Simulation summary

β-acetonitrile (C2H3N) (space group Cmc21), at 2 GPa by PBEsol+D3 → average electron effective mass 1.15 m_0